Computed values

When Sn4In4Mg in I4/mmm is calculated with r2SCAN, the plasma frequency is 7.30 eV, the rms Fermi velocity is 10.6 ×10⁵ m/s, the resistivity times mean free path is 10.3 ×10⁻¹⁶ Ω m², the lowest plasma frequency is 6.91 eV, the highest plasma frequency is 7.49 eV and the resistivity times mean free path along best axis is 9.93 ×10⁻¹⁶ Ω m².
When Fe4Si in I4/m is calculated with r2SCAN, the plasma frequency is 5.90 eV, the rms Fermi velocity is 5.95 ×10⁵ m/s, the resistivity times mean free path is 10.3 ×10⁻¹⁶ Ω m², the lowest plasma frequency is 5.87 eV, the highest plasma frequency is 5.97 eV and the resistivity times mean free path along best axis is 9.83 ×10⁻¹⁶ Ω m².
When Bi4AgPt3Sr2 in P-4m2 is calculated with r2SCAN+rVV10, the plasma frequency is 3.71 eV, the rms Fermi velocity is 6.29 ×10⁵ m/s, the resistivity times mean free path is 23.4 ×10⁻¹⁶ Ω m², the lowest plasma frequency is 2.86 eV, the highest plasma frequency is 4.07 eV and the resistivity times mean free path along best axis is 20.0 ×10⁻¹⁶ Ω m².
When Ga6CoBa in P4/mmm is calculated with r2SCAN, the plasma frequency is 3.77 eV, the rms Fermi velocity is 5.91 ×10⁵ m/s, the resistivity times mean free path is 22.8 ×10⁻¹⁶ Ω m², the lowest plasma frequency is 3.12 eV, the highest plasma frequency is 4.05 eV and the resistivity times mean free path along best axis is 20.3 ×10⁻¹⁶ Ω m².
We ran r2SCAN on MnNi4Pt4 in I4/mmm and found that its plasma frequency is 5.28 eV, its rms Fermi velocity is 4.33 ×10⁵ m/s, its resistivity times mean free path is 9.68 ×10⁻¹⁶ Ω m², its lowest plasma frequency is 5.23 eV, its highest plasma frequency is 5.38 eV and its resistivity times mean free path along best axis is 9.13 ×10⁻¹⁶ Ω m².
When Nb2TiP in Cmcm is calculated with r2SCAN, the plasma frequency is 3.57 eV, the rms Fermi velocity is 3.98 ×10⁵ m/s, the resistivity times mean free path is 16.5 ×10⁻¹⁶ Ω m², the lowest plasma frequency is 3.50 eV, the highest plasma frequency is 3.71 eV and the resistivity times mean free path along best axis is 15.9 ×10⁻¹⁶ Ω m².
When Sc4PI5 in C2/m is calculated with r2SCAN+rVV10, the plasma frequency is 1.81 eV, the rms Fermi velocity is 3.25 ×10⁵ m/s, the resistivity times mean free path is 53.6 ×10⁻¹⁶ Ω m², the lowest plasma frequency is 0.47 eV, the highest plasma frequency is 3.03 eV and the resistivity times mean free path along best axis is 20.1 ×10⁻¹⁶ Ω m².
When AlZn2La2 in Cmmm is calculated with r2SCAN, the plasma frequency is 3.99 eV, the rms Fermi velocity is 3.98 ×10⁵ m/s, the resistivity times mean free path is 13.3 ×10⁻¹⁶ Ω m², the lowest plasma frequency is 3.60 eV, the highest plasma frequency is 4.60 eV and the resistivity times mean free path along best axis is 9.69 ×10⁻¹⁶ Ω m².